Computed values

Task: estimate the r2SCAN result for Bi2ZnPtO6 (space group P21/c).
Answer: quadrupole coupling size (Zn) 7.83 MHz and highest NQR line (Zn) 2.08 MHz

Task: estimate the r2SCAN result for Gd5La3O12 (space group I212121, orthorhombic).
Answer: magnetisation 0.24 T

Q: What does vdW-DF-C09 give for AlZn3La (space group I4mm, tetragonal) (external pressure of 4 GPa)?
A: The density of states within about 0.2 eV of the Fermi level is 0.437 states/eV per atom.

Q: What does r2SCAN+U with independent particles and r2SCAN+U's gap, at long wavelengths give for Ti2VO5 (space group C2/c)?
A: The long-wave birefringence by independent particles is 0.730 and the long-wave refractive index by independent particles is 3.21.